Computed values

We ran PET-MAD-S 1.6 (machine-learned potential) on orthorhombic AlZnTa2 (space group #38) ((001) biaxial strain, ε_∥ = +3%, ε_⊥ = 0) (remark: without LO-TO splitting) and found that its highest zone-center phonon frequency is 350 cm-1. When rhombohedral CuAsO3 (space group #148) is calculated with HSE06 + spin-orbit coupling, the undoped Seebeck coefficient (a, 600 K) is -573 μV/K, the undoped Seebeck coefficient (a, 900 K) is -371 μV/K, the undoped Seebeck coefficient (c, 600 K) is -534 μV/K and the undoped Seebeck coefficient (c, 900 K) is -353 μV/K. When tetragonal LaCaBa10 (space group #139) (biaxially strained by -1% in the (100) plane) is calculated with DFT (PBEsol), the lowest optical phonon at the zone centre (negative if imaginary) is 26.15 cm⁻¹. We ran r2SCAN meta-GGA on wurtzite BeTe (evaluated at temperature T = 600 K) and found that its frequency below which heat is carried in 100 nm grains (50%) is 98 cm-1 and its frequency below which heat is carried in 100 nm grains (90%) is 131 cm-1. When monoclinic InMnLaSe3 (space group #11) is calculated with r2SCAN+rVV10, the electron density of states mass is 3.5 m_e, the effective density of conduction states at 300 K is 1.7e+20 per cm³, the distance to the next conduction band of its spin is 0.00 eV, the hole mass is 0.89 m_e, the hole density of states mass is 0.84 m_e and the effective density of valence states at 300 K is 1.9e+19 per cm³. We ran PET-OMAD-S (machine-learned potential) on orthorhombic CoZrGe (space group #62) (uniaxial strain ∥ [010]: +1%) and found that its volume is 15.0 Å³/atom. When orthorhombic Pt2SrBaGe6 (space group #38) is calculated with HSE06 hybrid DFT, the volume is 21.0 Å³/atom. When rhombohedral KBrCl2 (space group #166) (strained +4.5% in shear between [1-100] and [0001]) is calculated with AM05, the mean electronic relative permittivity is 2.587 and the long-wavelength refractive index (mean over directions) is 1.608. When Gd2PCl2 (space group P-3m1) is calculated with r2SCAN+rVV10, the net magnetic moment is 0.00 μB/atom. When tetragonal RuSrSb2 (space group #129) is calculated with r2SCAN+rVV10, the field gradient Vzz (Sr) is -3.71 ×10²¹ V/m², the field gradient's asymmetry (Sr) is 0.00, the quadrupole coupling size (Sr) is 27.4 MHz, the highest NQR line (Sr) is 4.56 MHz, the field gradient Vzz (Ru) is 2.75 ×10²¹ V/m² and the field gradient's asymmetry (Ru) is 0.00. We ran r2SCAN meta-GGA on Zr2TiNi4Sb4 (space group I-42m) and found that its energy above hull is 13 meV/atom, its cohesive energy is 4.76 eV/atom, its density is 7.36 g/cm³ and its formation energy with spin-orbit coupling is -0.682 eV/atom. We ran r2SCAN meta-GGA on monoclinic In2ZnAg2S5 (space group #8) and found that its isochoric specific heat at 298 K is 0.343 J/(g K). We ran SCAN+rVV10 on MgScInAl (space group Pmmm) and found that its formation energy is -0.44 eV/atom. When monoclinic PrLa2K3O6 (space group #12) is calculated with r2SCAN meta-GGA (remark: 4f levels left out), the energy above hull is 0.0 meV/atom and the density is 4.74 g/cm³. When tetragonal Eu2ClF3 (space group #115) is calculated with r2SCAN meta-GGA, the distance to the next valence band of its spin is 0.00 eV. We ran HSE06 hybrid DFT on the divacancy (V_C–V_C) in diamond (C) (remark: another spin is within 0.1 eV) and found that its net spin moment (charge 0) is 2 μB and its net spin moment (charge -1) is 1 μB. We ran r2SCAN meta-GGA on rhombohedral CuIrNi2Sc4 (space group #166) and found that its resistivity times mean free path along worst axis is 11.9 ×10⁻¹⁶ Ω m². We ran r2SCAN meta-GGA on tetragonal MnLaGe3 (space group #107) and found that its shear modulus is 36.7 GPa, its Young's modulus is 94.2 GPa, its Poisson ratio is 0.28, its density is 6.78 g/cm³, its hydrostatic bulk modulus is 71.9 GPa and its universal anisotropy index is 0.03. We ran r2SCAN meta-GGA on SrMg11Al (space group C2/m) and found that its plasma frequency is 4.42 eV, its rms Fermi velocity is 6.69 ×10⁵ m/s, its resistivity times mean free path is 18.0 ×10⁻¹⁶ Ω m², its lowest plasma frequency is 4.00 eV, its highest plasma frequency is 5.05 eV and its resistivity times mean free path along best axis is 14.6 ×10⁻¹⁶ Ω m². We ran r2SCAN meta-GGA on orthorhombic Sn4Pb3Ce3 (space group #65) and found that its magnetisation is 0.046 T and its spin polarisation at Fermi level is 1 %. We ran r2SCAN+rVV10 on trigonal In2Zn3Se6 (space group #156) and found that its mean Bader charge (Zn) is 0.83 e, its mean Bader charge (In) is 1.17 e and its mean Bader charge (Se) is -0.80 e. We ran HSE06 + spin-orbit coupling on free carriers (electrons) in rhombohedral CaC2O2N2 (space group #161) and found that its highest power factor over relaxation time (300 K) is 18 ×10¹⁰ W/(m K² s), its highest power factor over relaxation time (600 K) is 18 ×10¹⁰ W/(m K² s) and its highest power factor over relaxation time (900 K) is 19 ×10¹⁰ W/(m K² s). When monoclinic SnCdCu2Te3S (space group #8) is calculated with r2SCAN + spin-orbit coupling (remark: The undoped crystal's own electrons and holes change the coefficient by 10 μV/K or more up to 10¹⁸ per cm³ at 300 K, up to 10¹⁹ at 600 K and up to 10²⁰ at 900 K, and the second set's often at heavier doping and lower temperature too. Those values, of which some even have their sign reversed, hang on the gap, and on giving electrons and holes the same relaxation time. r2SCAN usually makes a gap too narrow. HSE06 gives these bands a gap of 0.62 eV), the undoped Seebeck coefficient (third, 300 K) is -212 μV/K, the undoped Seebeck coefficient (third, 600 K) is -143 μV/K and the undoped Seebeck coefficient (third, 900 K) is -109 μV/K. When hexagonal AlRuLa2 (space group #185) is calculated with r2SCAN meta-GGA, the mean Bader charge (La) is 0.98 e, the mean Bader charge (Ru) is -2.03 e and the mean Bader charge (Al) is 0.06 e.